Calculated properties

TeBr (C2/m) by optB86b-vdW => volume of the conventional unit cell (16 atoms) 524.3 Å³, volume per atom 32.77 Å³
ordered Sn0.4Si0.6 (Imma) by MACE-MPA-0 (machine-learned potential) => cell volume V (20 atoms) 517.3 Å³, volume per atom 25.86 Å³
Zr5Nb (P-62m) by r²SCAN => unit cell volume 135.2 Å³, number of formula units Z 1, volume per atom 22.53 Å³
cubic double perovskite Ba2ZnWO6 by GGA-PBEsol => volume of the conventional unit cell (40 atoms) 529.3 Å³
WMoRhPt (Pmmm) by LDA => unit cell volume 57.67 Å³, number of formula units Z 1
Rh4Ru (R-3m) by GGA-PBEsol => unit cell volume (hexagonal axes, Z = 3) 202.0 Å³, volume per atom 13.47 Å³
Pd2AgCu (Fm-3m) by PET-OMat-S (machine-learned potential) => unit-cell volume (Z = 4) 242.9 Å³
CaPd2P2 (I4/mmm) by GGA-PBEsol => conventional cell volume (10 atoms) 162.9 Å³
Zr4Nb4SiGe3 (I4mm) by HSE06 => unit cell volume 441.4 Å³, number of formula units Z 2, volume per atom 18.39 Å³
CaNi3ZnAl (P2/m) by r2SCAN+rVV10 => unit cell volume 87.52 Å³, number of atoms in the cell 6
WNb2VO8 (Pm) by PET-OMat-S (machine-learned potential) (remark: doubtful: it relaxed to a cell whose proportions differ from the given one's by over 8%) => volume of the unit cell (Z = 1) 144.5 Å³
BiScTe3 (Pnma) by r2SCAN+rVV10 => conventional cell volume 658.8 Å³, number of formula units Z 4